intermetallic Fe₃Al [Fm3̄m], Sc atom occupying a Fe lattice site (next to 4 Al and 4 Fe), sublattice concentration 1/24 by PBEsol -> density of states within about 0.4 eV of the Fermi level 1.002 states/eV per atom, spin polarisation near the Fermi level -22.14 %, net spin moment of the cell 42.8 μB, largest spin moment on one atom 2.334 μB
SrNbO₃ (strontium niobium oxide) [R3̄m] by optPBE-vdW -> density of states within about 0.4 eV of the Fermi level 0.256 states/eV per atom
Hf3ZrRu4 [Pmmm], neutral Hf vacancy (site 1 of 2), 32-atom cell by PBEsol -> density of states within about 0.4 eV of the Fermi level 0.320 states/eV per atom
Ti₃Mn₃O (titanium manganese oxide) [P31m], (1,1) superlattice by GAM -> density of states within about 0.4 eV of the Fermi level 0.780 states/eV per atom, spin polarisation near the Fermi level -3.39 %, largest spin moment on one atom 3.340 μB
HfTaVC₂ (hafnium tantalum vanadium carbide) [C2] by HISS+SOC -> density of states within about 0.4 eV of the Fermi level 0.248 states/eV per atom, energy of mixing from HfV2C2 and HfTa2C2 in the Immm structure 53.83 meV/atom
Ga6PSb5 [Pm], Ge substituting for Ga (site 2 of 6), 1 in 12 by HSE06 -> density of states within about 0.4 eV of the Fermi level 0.063 states/eV per atom
intermetallic HfMn₂Pt₉ [P4/mmm], neutral Mn vacancy, 24-atom simulation cell by HISS -> density of states within about 0.4 eV of the Fermi level 0.476 states/eV per atom, spin polarisation near the Fermi level 2.93 %, net spin moment of the cell 17.29 μB, largest spin moment on one atom 4.489 μB
intermetallic Rh₄Cu₅ [I4/mmm], Al atom occupying a Cu lattice site (next to 4 Cu and 8 Rh), sublattice concentration 1/15 by N12 -> density of states within about 0.4 eV of the Fermi level 1.069 states/eV per atom
hcp Al [P63/mmc] by rev-vdW-DF2 -> density of states within about 0.4 eV of the Fermi level 0.429 states/eV per atom
LaCuPdSb₂ (lanthanum copper palladium antimonide) [P4/nmm] by optB88-vdW -> density of states within about 0.4 eV of the Fermi level 0.398 states/eV per atom
CaCu₂Sb₂O₄Se₂ [I4/mmm] by rVV10 (remark: doubtful: it relaxed to a cell whose proportions differ from the given one's by over 8%) -> density of states within about 0.4 eV of the Fermi level 0.436 states/eV per atom
Cu₂ZnSnSe₂Te₂ [Fmm2], neutral Se vacancy, 32-atom simulation cell by PBEsol -> density of states within about 0.4 eV of the Fermi level 0.178 states/eV per atom
Ba4GeP [Fddd] by PBEsol -> density of states within about 0.4 eV of the Fermi level 0.642 states/eV per atom
CrFeCoGaC [Pmmm] by HSE06 -> density of states within about 0.4 eV of the Fermi level 0.333 states/eV per atom, spin polarisation near the Fermi level -1.12 %, largest spin moment on one atom 2.633 μB
intermetallic PtAg₃ [Pm3̄m] by PBEsol -> density of states within about 0.4 eV of the Fermi level 0.363 states/eV per atom
NbCrN (niobium chromium nitride) [P4/nmm] by SCAN+rVV10 -> density of states within about 0.4 eV of the Fermi level 0.366 states/eV per atom
intermetallic CrAu₆In [P4/mmm], spin-unpolarized by rSCAN -> density of states within about 0.4 eV of the Fermi level 0.870 states/eV per atom
Pt2Pd2SiGe [P4/nmm], 2 + 2 superlattice by vdW-DF3-opt2 -> density of states within about 0.4 eV of the Fermi level 0.213 states/eV per atom
AgCuHgGeSe₄ [Ama2] by LDA -> density of states within about 0.4 eV of the Fermi level 0.415 states/eV per atom
RuCo2Cu [R3m], Mn substituting for Co (site 4 of 4), 25% Mn by PBEsol (remark: doubtful) -> density of states within about 0.4 eV of the Fermi level 1.093 states/eV per atom, spin polarisation near the Fermi level -28.27 %, net spin moment of the cell 3.833 μB, largest spin moment on one atom 1.654 μB
AuAgBiSe3 [P21/m], neutral Au-on-Bi antisite, 24-atom cell by r²SCAN+rVV10 -> density of states within about 0.4 eV of the Fermi level 0.428 states/eV per atom
Ta₄ReTe₁₀ (tantalum rhenium telluride) [Cm], +1% equibiaxial strain in (001) by LDA -> density of states within about 0.4 eV of the Fermi level 0.536 states/eV per atom
intermetallic NiPt₃Al₈ [Pm3̄m] by LDA -> density of states within about 0.4 eV of the Fermi level 0.403 states/eV per atom
intermetallic Ta₇Nb₉ [Pm3̄m], neutral Ta vacancy (site 3 of 3), 32-atom simulation cell by HISS -> density of states within about 0.4 eV of the Fermi level 0.933 states/eV per atom
Cu14ZnIn [P4/mmm], neutral Cu vacancy (site 1 of 5), 32-atom cell by LDA -> density of states within about 0.4 eV of the Fermi level 0.297 states/eV per atom
Ba₂Sr₂Pt₂AuZn [P6̄m2], (2,2) superlattice by EV93 -> density of states within about 0.4 eV of the Fermi level 0.666 states/eV per atom
Cr₂InSe₄ (chromium indium selenide) [I4₁/amd], Zn atom occupying an In lattice site, sublattice concentration 1/4 by PBEsol -> density of states within about 0.4 eV of the Fermi level 0.324 states/eV per atom, spin polarisation near the Fermi level 32.38 %, net spin moment of the cell 25.31 μB, largest spin moment on one atom 3.033 μB
B₇N₄Sb₃ [I4̄m2] by r2SCAN -> density of states within about 0.4 eV of the Fermi level 0.188 states/eV per atom
Ba₂Mg₄Ni₂ZnCd [P4mm], at the lattice parameters of Ba₂Mg₄Au₂ZnCd by HSEsol (remark: doubtful) -> density of states within about 0.4 eV of the Fermi level 0.571 states/eV per atom
intermetallic YHf₂Zn₆ [P6/mmm] by PBEsol (remark: doubtful: the average over energy may be far from the value at the Fermi level itself, and can even change the other way) -> density of states within about 0.4 eV of the Fermi level 0.633 states/eV per atom
intermetallic MgPtAl₅ [P4/mmm] by r2SCAN -> density of states within about 0.4 eV of the Fermi level 0.311 states/eV per atom
Y3Mn3Zn2N2 [R-3m] by r2SCAN -> density of states within about 0.4 eV of the Fermi level 0.417 states/eV per atom, spin polarisation near the Fermi level -11.45 %, largest spin moment on one atom 3.584 μB